Simulation summary

Ga2SrAsH2 (P1) by r2SCAN → unit-cell volume (12 atoms) 226.2 Å³, volume per atom 18.85 Å³
Ni4CrLi3O8 (C2/m) by PBE+U → unit-cell volume (Z = 2) 288.0 Å³
CsGeF3 (R3m) by r2SCAN → unit cell volume (hexagonal axes) 319.5 Å³, number of formula units Z 3
Bi2ScS4I (P4/mmm) by optB86b-vdW → unit-cell volume 265.6 Å³, number of formula units Z 1
Y3Au3Ag3In2Ga (Imm2) by SevenNet-l3i5 (machine-learned potential) → unit cell volume (Z = 2) 503.3 Å³
Pb2SSe (P3m1) by MACE-MPA-0 (machine-learned potential) → conventional cell volume 118.0 Å³, number of atoms in the cell 4, volume per atom 29.50 Å³
SnSrSc2O6 (R3) by PBE → cell volume (hexagonal axes) 399.2 Å³, number of atoms in the cell 30
Pt3Sc4Ge (Pmm2) by r2SCAN → cell volume V (Z = 1) 150.8 Å³, volume per atom 18.85 Å³
Co2LaAs3 (Pbcm) by r2SCAN+rVV10 → unit-cell volume 414.7 Å³, number of formula units Z 4
CdSnTe2 (R-3m) by PBEsol → cell volume V (hexagonal axes, 12 atoms) 347.1 Å³
GeS (P21/m) by r2SCAN+D4 → conventional cell volume 171.6 Å³, number of atoms in the cell 8
CuAgCo (I4mm) by EAM (force field) → volume of the unit cell (6 atoms) 82.03 Å³
BaSrO4 (Cmmm) by SevenNet-0 (machine-learned potential) → unit-cell volume (12 atoms) 192.6 Å³
HfTiGe2Si2 (C2) by PET-MAD-S 1.6 (machine-learned potential) → conventional cell volume 191.1 Å³, number of atoms in the cell 12, volume per atom 15.92 Å³
Zn3Sc (P63/mmc) by r2SCAN+rVV10 → unit cell volume 127.2 Å³, number of formula units Z 2, volume per atom 15.90 Å³
Pb2Sb2S3Po2 (P-3m1) by LDA → unit-cell volume 247.6 Å³, number of atoms in the cell 9, volume per atom 27.52 Å³
TiMoPtAl3 (Amm2) by OFR2 → unit-cell volume 178.5 Å³, number of atoms in the cell 12
AuBa2O2I (R-3m) by PET-OMAD-S (machine-learned potential) → cell volume V (hexagonal axes) 504.1 Å³, number of atoms in the cell 18
SnSiGe2 (P3m1) by GFN1-xTB (tight binding) → unit cell volume 204.2 Å³, number of formula units Z 2, volume per atom 25.52 Å³
Mg2Sb (P4/nmm) by r2SCAN → cell volume V 143.5 Å³, number of atoms in the cell 6
Zr6ScGa2N3 (C2/m) by r2SCAN → unit cell volume 401.4 Å³, number of formula units Z 2
Li2Zn6FeGaO14C2 (Pc) by r2SCAN+U → unit cell volume 575.6 Å³, number of atoms in the cell 52
ZnHgBe2Se4 (Cm) by PBEsol → volume of the unit cell 335.1 Å³, number of formula units Z 2
YGaK2O4 (P2/m) by r2SCAN → unit cell volume 112.8 Å³, number of formula units Z 1
Sn2Cu3Ag3 (Pmm2) by PET-OMAD-S (machine-learned potential) → unit cell volume (8 atoms) 128.5 Å³
CdBa2As2 (Cmc21) by PBEsol → unit cell volume 628.5 Å³, number of atoms in the cell 20
Bi2PrO4I (P4/mmm) by MACE-MPA-0 (machine-learned potential) → cell volume (8 atoms) 157.3 Å³, volume per atom 19.66 Å³
senarmontite (Sb2O3) by r2SCAN → volume of the unit cell 1443 Å³, number of atoms in the cell 80, volume per atom 18.04 Å³
AlBAs2 (R3m) by MS2 → cell volume V (hexagonal axes) 218.0 Å³, number of atoms in the cell 12
Al3YO6 (R-3) by PBEsol → conventional cell volume (hexagonal axes) 315.1 Å³, number of atoms in the cell 30
Rh2SnAs (P21/c) by r2SCAN → unit cell volume (Z = 4) 269.9 Å³, volume per atom 16.87 Å³
SnGe5 (Imm2) by WC → unit cell volume 297.0 Å³, number of formula units Z 2